With r2SCAN meta-GGA, we obtain for ZrVW (space group Imma) (no spin) a crystallographic density D_x of 10.34 g cm⁻³, an energy of cohesion of 6.18 eV atom⁻¹ and a density of states at the Fermi level of 1.23 per eV per atom.
With r2SCAN+rVV10, we obtain for C22H24O4 (space group P-1) (remark: doubtful: the cell isn't fully relaxed) a hole effective mass m_h* harmonically averaged over directions of 6.815 m_e.
Calculations on Y3RhIr2Zn2Sn (space group Amm2) with r2SCAN meta-GGA yield a density of electronic states at ε_F of 0.64 per eV per atom.
With MS1, we obtain for NaAg2Cl3 (space group I4/mmm) a calculated electronic band gap of 1.83 eV.
With r2SCAN meta-GGA, we obtain for Ba3Hf2O7 (space group I4/mmm) a net magnetic moment μ of 0.00 μ_B/atom.
Calculations on Ti2Fe3Al (space group R-3m) with DFT (PBEsol) yield a maximum local moment m_max of 1.47 μ_B, a J_s of 0.49 T, an abs((N_↑ − N_↓)/(N_↑ + N_↓)) at E_F of 34 % and a FM stabilisation energy against the most favourable competing order of 8 meV per magnetic atom.
Calculations on Rh2Co3 (space group I4/mmm) with vdW-DF-cx (remark: doubtful: it includes the strain energy of another functional's geometry) yield a ΔE_f of 0.07 eV atom⁻¹.
Calculations on Ag3Ga3SiSe8 (space group P-4) with r2SCAN+rVV10 and r2SCAN (remark: signs depend on the cell's orientation) yield an e14 component of the piezoelectric stress tensor of 0.23 C/m2, an e15 component of the piezoelectric stress tensor of -0.08 C/m2, an e31 component of the piezoelectric stress tensor of 0.02 C/m2 and an e36 component of the piezoelectric stress tensor of 0.10 C/m2.
Calculations on Ir(001)/wurtzite-type BeO(11−20) with r2SCAN+rVV10 yield a metal–substrate distance of 2.09 Å.
Calculations on PuB4 (space group P4/mbm) with r2SCAN meta-GGA yield a reflectance at 450 nm of 41 %, a reflectance at 550 nm of 48 %, a reflectance at 633 nm of 50 % and a reflectance at 650 nm of 50 %.
With r2SCAN+U, we obtain for MnTi2GeO6 (space group R3) a ΔE_f of -2.56 eV atom⁻¹.
Calculations on CaIr2Zn2B (space group P4/mmm) with r2SCAN meta-GGA yield a Ca 3d partial density of states at the Fermi level per eV per Ca atom of 0.46, an Ir 5d partial density of states at the Fermi level per eV per Ir atom of 0.23, a Zn 3d partial density of states at the Fermi level per eV per Zn atom of 0.008 and a B 2p partial density of states at the Fermi level per eV per B atom of 0.19.
With r2SCAN+rVV10, we obtain for PrMg2(110)/CuAlTe2(110) a shortest interatomic distance across the interface of 2.55 Å and an interface dipole of -1.00 eV.
Calculations on LiGeSe2 (space group P-1) with r2SCAN shifted to the HSE06 gap yield a refractive index at 589 nm at 50° to the c axis of 2.68, a refractive index at 589 nm in a direction 42° from the b axis of 2.75 and a refractive index at 589 nm for light polarized at 26° to a of 2.81.
Calculations on EuCoGe3 (space group I4mm) with r2SCAN meta-GGA yield a Eu 5d partial density of states at the Fermi level per eV per Eu atom of 0.21, a Eu 4f partial density of states at the Fermi level per eV per Eu atom of 0.90, a Co 3d partial density of states at the Fermi level per eV per Co atom of 0.68, a Ge 4s partial density of states at the Fermi level per eV per Ge atom of 0.044 and a Ge 4p partial density of states at the Fermi level per eV per Ge atom of 0.19.
Calculations on BaGa2Se4 (space group Cccm) with PET-MAD-S 1.6 (machine-learned potential) yield a bulk modulus B_0 of 29 GPa.